{"compound": "Ta7Fe6", "space_group": "R-3m", "method": "DFT (r2SCAN)", "stiffness matrix element C11 [GPa]": 363, "stiffness matrix element C12 [GPa]": 131, "stiffness matrix element C13 [GPa]": 123, "stiffness matrix element C33 [GPa]": 337, "stiffness matrix element C44 [GPa]": 73.5, "stiffness matrix element C14 [GPa]": 0.2}
{"compound": "Hg3TeSe2", "space_group": "Cc", "method": "r²SCAN+rVV10", "stiffness matrix element C11 [GPa]": 71.1, "stiffness matrix element C12 [GPa]": 40.3, "stiffness matrix element C13 [GPa]": 36.0, "stiffness matrix element C22 [GPa]": 70.3, "stiffness matrix element C23 [GPa]": 36.4, "stiffness matrix element C33 [GPa]": 75.0}
{"compound": "Fe2PtAu", "space_group": "Pmmm", "method": "DFT (r2SCAN)", "stiffness matrix element C44 [GPa]": 80.8, "stiffness matrix element C55 [GPa]": 37.2, "stiffness matrix element C66 [GPa]": 94.3}
{"compound": "ScAsO3", "space_group": "C2/c", "method": "DFT (r2SCAN)", "stiffness matrix element C44 [GPa]": 50.3, "stiffness matrix element C55 [GPa]": 56.6, "stiffness matrix element C66 [GPa]": 36.4, "stiffness matrix element C15 [GPa]": -4.9, "stiffness matrix element C25 [GPa]": 12.4, "stiffness matrix element C35 [GPa]": -12.6}
{"compound": "MgFeAlCr3O8", "space_group": "P1", "method": "r²SCAN+U", "stiffness matrix element C45 [GPa]": 2.2, "stiffness matrix element C46 [GPa]": 4.7, "stiffness matrix element C56 [GPa]": -1.4}
{"compound": "BaAg2SnS4", "space_group": "I222", "method": "DFT (r2SCAN)", "stiffness matrix element C11 [GPa]": 93.5, "stiffness matrix element C12 [GPa]": 36.4, "stiffness matrix element C13 [GPa]": 28.5, "stiffness matrix element C22 [GPa]": 46.6, "stiffness matrix element C23 [GPa]": 23.0, "stiffness matrix element C33 [GPa]": 50.4}
{"compound": "CaFeB4", "space_group": "Pbam", "method": "DFT (r2SCAN)", "stiffness matrix element C11 [GPa]": 469, "stiffness matrix element C12 [GPa]": 51.5, "stiffness matrix element C13 [GPa]": 65.3, "stiffness matrix element C22 [GPa]": 463, "stiffness matrix element C23 [GPa]": 69.5, "stiffness matrix element C33 [GPa]": 346}
{"compound": "TmPt2", "space_group": "Fd-3m", "method": "DFT (r2SCAN)", "stiffness matrix element C11 [GPa]": 268, "stiffness matrix element C12 [GPa]": 147, "stiffness matrix element C44 [GPa]": 101}
{"compound": "InCr5S8", "space_group": "C2/m", "method": "DFT (r2SCAN)", "stiffness matrix element C44 [GPa]": 36.3, "stiffness matrix element C55 [GPa]": 35.1, "stiffness matrix element C66 [GPa]": 38.5, "stiffness matrix element C15 [GPa]": 5.8, "stiffness matrix element C25 [GPa]": 8.6, "stiffness matrix element C35 [GPa]": 15.1}
{"compound": "VRh2Ir", "space_group": "Ama2", "method": "DFT (r2SCAN)", "stiffness matrix element C11 [GPa]": 584, "stiffness matrix element C12 [GPa]": 175, "stiffness matrix element C13 [GPa]": 175, "stiffness matrix element C22 [GPa]": 535, "stiffness matrix element C23 [GPa]": 184, "stiffness matrix element C33 [GPa]": 538}
{"compound": "CaMg14FeO16", "space_group": "Pmmm", "method": "r²SCAN+U", "stiffness matrix element C11 [GPa]": 291, "stiffness matrix element C12 [GPa]": 94.4, "stiffness matrix element C13 [GPa]": 88.6, "stiffness matrix element C22 [GPa]": 307, "stiffness matrix element C23 [GPa]": 96.8, "stiffness matrix element C33 [GPa]": 296}
{"compound": "Zr2NiGe", "space_group": "P2_1/m", "method": "DFT (r2SCAN)", "stiffness matrix element C46 [GPa]": -5.1}
{"compound": "SrIr2In2", "space_group": "I4/mmm", "method": "DFT (r2SCAN)", "stiffness matrix element C11 [GPa]": 152, "stiffness matrix element C12 [GPa]": 62.7, "stiffness matrix element C13 [GPa]": 94.1, "stiffness matrix element C33 [GPa]": 177, "stiffness matrix element C44 [GPa]": 37.0, "stiffness matrix element C66 [GPa]": 23.5}
{"compound": "cubic Rb2GeF6", "method": "DFT (r2SCAN)", "stiffness matrix element C11 [GPa]": 31.9, "stiffness matrix element C12 [GPa]": 15.0, "stiffness matrix element C44 [GPa]": 9.4}
{"compound": "Hf2CoCu3Al2", "space_group": "P3m1", "method": "DFT (r2SCAN)", "stiffness matrix element C11 [GPa]": 254, "stiffness matrix element C12 [GPa]": 89.0, "stiffness matrix element C13 [GPa]": 87.3, "stiffness matrix element C33 [GPa]": 260, "stiffness matrix element C44 [GPa]": 80.0, "stiffness matrix element C14 [GPa]": 5.5}
{"compound": "EuPdPb2", "space_group": "Cmcm", "method": "DFT (r2SCAN)", "stiffness matrix element C44 [GPa]": 12.6, "stiffness matrix element C55 [GPa]": 44.3, "stiffness matrix element C66 [GPa]": 15.2}
{"compound": "Sr2CaGa4", "space_group": "Immm", "method": "DFT (r2SCAN)", "stiffness matrix element C11 [GPa]": 87.8, "stiffness matrix element C12 [GPa]": 24.3, "stiffness matrix element C13 [GPa]": 23.2, "stiffness matrix element C22 [GPa]": 49.8, "stiffness matrix element C23 [GPa]": 26.0, "stiffness matrix element C33 [GPa]": 56.6}
{"compound": "Y2NiAuC", "space_group": "P4/mmm", "method": "DFT (r2SCAN)", "stiffness matrix element C11 [GPa]": 205, "stiffness matrix element C12 [GPa]": 52.3, "stiffness matrix element C13 [GPa]": 71.4, "stiffness matrix element C33 [GPa]": 275, "stiffness matrix element C44 [GPa]": 39.6, "stiffness matrix element C66 [GPa]": 36.9}
{"compound": "MnCrTi3(PO4)6", "space_group": "P1", "method": "r²SCAN+U", "stiffness matrix element C24 [GPa]": 14.3, "stiffness matrix element C25 [GPa]": -2.7, "stiffness matrix element C26 [GPa]": 9.6, "stiffness matrix element C34 [GPa]": 15.6, "stiffness matrix element C35 [GPa]": -0.9, "stiffness matrix element C36 [GPa]": 3.4}
{"compound": "Co24Ni5", "space_group": "I-43m", "method": "DFT (r2SCAN)", "stiffness matrix element C11 [GPa]": 343, "stiffness matrix element C12 [GPa]": 146, "stiffness matrix element C44 [GPa]": 43.5}
{"compound": "AgV2Te4", "space_group": "I4_1/amd", "method": "r²SCAN+rVV10", "stiffness matrix element C11 [GPa]": 68.4, "stiffness matrix element C12 [GPa]": 46.8, "stiffness matrix element C13 [GPa]": 52.5, "stiffness matrix element C33 [GPa]": 89.1, "stiffness matrix element C44 [GPa]": 16.1, "stiffness matrix element C66 [GPa]": 4.0}
{"compound": "CaMnP2O7", "space_group": "P-1", "method": "r²SCAN+U", "stiffness matrix element C45 [GPa]": -4.4, "stiffness matrix element C46 [GPa]": 7.5, "stiffness matrix element C56 [GPa]": 1.8}
{"compound": "MnRuRhGe", "space_group": "F-43m", "method": "DFT (r2SCAN)", "stiffness matrix element C11 [GPa]": 339, "stiffness matrix element C12 [GPa]": 161, "stiffness matrix element C44 [GPa]": 115}
{"compound": "SrAl2SnS6", "space_group": "C2/c", "method": "r²SCAN+rVV10", "stiffness matrix element C11 [GPa]": 101, "stiffness matrix element C12 [GPa]": 33.6, "stiffness matrix element C13 [GPa]": 41.4, "stiffness matrix element C22 [GPa]": 85.0, "stiffness matrix element C23 [GPa]": 36.9, "stiffness matrix element C33 [GPa]": 102}
{"compound": "monoclinic double perovskite Sr2HoNbO6", "method": "DFT (r2SCAN)", "stiffness matrix element C46 [GPa]": 6.1}
{"compound": "C7H6S5", "space_group": "P-1", "method": "r²SCAN+rVV10", "stiffness matrix element C44 [GPa]": 10.3, "stiffness matrix element C55 [GPa]": 3.3, "stiffness matrix element C66 [GPa]": 4.2, "stiffness matrix element C14 [GPa]": 0.5, "stiffness matrix element C15 [GPa]": 0.4, "stiffness matrix element C16 [GPa]": 0.1}
{"compound": "V6Mo5Ir", "space_group": "Immm", "method": "DFT (r2SCAN)", "stiffness matrix element C44 [GPa]": 81.0, "stiffness matrix element C55 [GPa]": 148, "stiffness matrix element C66 [GPa]": 82.1}
{"compound": "Ta4CrMn", "space_group": "P4/mmm", "method": "DFT (r2SCAN)", "stiffness matrix element C11 [GPa]": 391, "stiffness matrix element C12 [GPa]": 128, "stiffness matrix element C13 [GPa]": 152, "stiffness matrix element C33 [GPa]": 350, "stiffness matrix element C44 [GPa]": 65.2, "stiffness matrix element C66 [GPa]": 66.4}
{"compound": "Sr3Ir2In3", "space_group": "Cmcm", "method": "DFT (r2SCAN)", "stiffness matrix element C11 [GPa]": 74.2, "stiffness matrix element C12 [GPa]": 38.2, "stiffness matrix element C13 [GPa]": 55.1, "stiffness matrix element C22 [GPa]": 62.8, "stiffness matrix element C23 [GPa]": 32.8, "stiffness matrix element C33 [GPa]": 89.5}
{"compound": "SnNSe", "space_group": "P21/c", "method": "r²SCAN+rVV10", "stiffness matrix element C11 [GPa]": 14.4, "stiffness matrix element C12 [GPa]": -0.7, "stiffness matrix element C13 [GPa]": 2.2, "stiffness matrix element C22 [GPa]": 46.4, "stiffness matrix element C23 [GPa]": 23.5, "stiffness matrix element C33 [GPa]": 45.9}
{"compound": "Na2Mn2(C2O4)(SO3)2·2H2O", "space_group": "C2/c", "method": "r²SCAN+U+rVV10", "stiffness matrix element C11 [GPa]": 95.1, "stiffness matrix element C12 [GPa]": 36.4, "stiffness matrix element C13 [GPa]": 49.1, "stiffness matrix element C22 [GPa]": 79.4, "stiffness matrix element C23 [GPa]": 34.2, "stiffness matrix element C33 [GPa]": 79.0}
{"compound": "LaIr2Sn2", "space_group": "P2_1/m", "method": "DFT (r2SCAN)", "stiffness matrix element C44 [GPa]": 35.8, "stiffness matrix element C55 [GPa]": 26.6, "stiffness matrix element C66 [GPa]": 22.9, "stiffness matrix element C15 [GPa]": 13.2, "stiffness matrix element C25 [GPa]": 3.5, "stiffness matrix element C35 [GPa]": 10.1}